crystal  space group  system  functional  result
monoclinic Am1 O6 Os1 Sr2  P2_1/c  -  r2SCAN meta-GGA  magnitude of the Am spin magnetic moment with spin-orbit coupling 4.86 μB; magnitude of the Os spin magnetic moment with spin-orbit coupling 1.19 μB; spin contribution to the total magnetic moment with SOC 2.94 μB per formula unit
cubic Ga1 Mn3  Fm-3m  -  r2SCAN meta-GGA  unscreened intraband plasma energy 4.39 eV; lowest plasmon excitation energy 14.69 eV; fraction of incident sunlight absorbed by an opaque specimen 51 %; daylight transmittance of a 10 nm film 42 %; average interband contribution to Im(ε) in the 800–2500 nm range 19
Al2GeS  I-42d  -  HSE06+SOC  900 K conductivity-to-relaxation-time ratio (undoped) 0.00024 ×10¹⁸ per Ω m s
rhombohedral Ag1 Pd2 Sc4  R-3m  -  r2SCAN meta-GGA  3d-projected local density of states at the Fermi level per eV per scandium atom 0.86; 4d-projected local density of states at the Fermi level per eV per palladium atom 0.14; 4d-projected local density of states at the Fermi level per eV per silver atom 0.10
calcium-ferrite-type CaGa2O4  Pnma  neutral vacancy on the Ga sublattice (V_Ga), Ga-rich growth conditions, 4c site at fractional coordinates (0.06, 0.25, 0.39)  r2SCAN meta-GGA  unrelaxed defect formation energy 10.57 eV
wurtzite BN  -  -  r2SCAN meta-GGA  specific heat cv at 298 K 0.638 J/(g K)
hexagonal Al1 C4 Cr1 Ta6  P-6m2  -  r2SCAN meta-GGA  a 3.101 Å; lattice parameter c 18.69 Å
monoclinic I4 Sc1 Tl1  C2/m  -  r2SCAN+rVV10  electron effective mass along [010] 0.44 m₀; effective electron mass in the a direction 3.3 m₀
As4S3O  P1  +1.5% biaxial strain in the (001) plane  PET-OMAD-S+D3(BJ) (machine-learned potential)  min. optical phonon freq. at Γ (imag. as negative) 33.94 1/cm
TiMo3  Immm  -  r2SCAN meta-GGA  min. optical phonon freq. at Γ (imag. as negative) 185.4 1/cm; λep 0.319; electron mean free path (EMFP) at room temperature 11.10 nm
CrCoPt2  P4/mmm  -  r2SCAN meta-GGA  scattering efficiency of the strongest Raman line 0 ×10⁻⁹ per cm per sr; total Raman scattering efficiency S 0 ×10⁻⁹ per cm per sr
monoclinic Cr1 Hf2 Na2 S6  C2/m  -  r2SCAN meta-GGA  hull distance 7 meV per atom; atomization energy per atom 4.87 eV atom⁻¹; mass per unit volume 4.57 g/cm3; formation energy with SOC -1.590 eV atom⁻¹